Simulation summary

Al4N2AsSb (P-4m2, No. 115) by PBEsol => unit cell volume (Z = 1) 132.5 Å³
CoW (Pm-3m, No. 221) by HSE12s (remark: not the ground state) => cell volume (Z = 1) 27.33 Å³, volume per atom 13.66 Å³
Cu2BeGeSe4 (I-42m, No. 121) by r2SCAN+rVV10 => unit-cell volume 320.8 Å³, number of formula units Z 2, volume per atom 20.05 Å³
Ca3LaMnBi5 (P4/nmm, No. 129) by r2SCAN => conventional cell volume 652.6 Å³, number of formula units Z 2
Ti4PdPt3Ge4 (P-43m, No. 215) by HSE06 => cell volume V (12 atoms) 207.7 Å³
hexagonal VB2 by AM05 => cell volume V 22.89 Å³, number of formula units Z 1
LuIrGe (P-62m, No. 189) by r2SCAN => conventional cell volume (Z = 3) 157.2 Å³, volume per atom 17.47 Å³
ordered Mg0.5Zn0.5S (I-42d, No. 122) by r2SCAN => unit-cell volume 337.6 Å³, number of atoms in the cell 16
Cu3Zn (Pmmm) by MACE-MPA-0 (machine-learned potential) => unit cell volume 49.97 Å³, number of formula units Z 1
LaScP (I4/mmm, No. 139) by PET-OMat-S (machine-learned potential) => volume of the conventional unit cell 280.9 Å³, number of formula units Z 4
CuInO (P1, No. 1) by r2SCAN => cell volume 1063 Å³, number of formula units Z 26, volume per atom 13.63 Å³
IrRhCdIn (F-43m, No. 216) by OFR2 => volume of the unit cell (16 atoms) 260.0 Å³, volume per atom 16.25 Å³
CdI2-type HfS2 by LDA => volume of the unit cell 62.16 Å³, number of formula units Z 1
SrPdTe (F-43m, No. 216) by HSE06 => unit cell volume (Z = 4) 326.2 Å³
Ag4Mo2O9 (P-1) by r2SCAN => cell volume V 393.9 Å³, number of formula units Z 2
ZnHfO3 (Pc) by r2SCAN => cell volume 915.2 Å³, number of formula units Z 16
LaYAuSi3 (Fmmm) by r2SCAN => unit-cell volume (48 atoms) 1017 Å³, volume per atom 21.18 Å³
Mg4La4N4SO3 (Cm) by HSE06 => volume of the conventional unit cell (32 atoms) 559.5 Å³
CaMgS2 (Fd-3m, No. 227) by PET-MAD-S 1.6 (machine-learned potential) => cell volume 1297 Å³, number of atoms in the cell 64
Li2Fe2(PO4)(P2O7) (Cm, No. 8) by PBE+U => unit cell volume 411.5 Å³, number of formula units Z 2, volume per atom 11.43 Å³
InGaAl8As4Bi6 (Pm, No. 6) by r2SCAN => unit cell volume 575.5 Å³, number of formula units Z 1
Ta3Mn5Co3Zn (P3m1) by PBEsol => volume of the conventional unit cell 146.4 Å³, number of atoms in the cell 12, volume per atom 12.20 Å³
Sc3PdGaSn (I4/mmm, No. 139) by SevenNet-l3i5 (machine-learned potential) => unit cell volume (24 atoms) 483.9 Å³
Na2VBiO6 (R3, No. 146) by revPBE => unit-cell volume (hexagonal axes) 422.7 Å³, number of atoms in the cell 30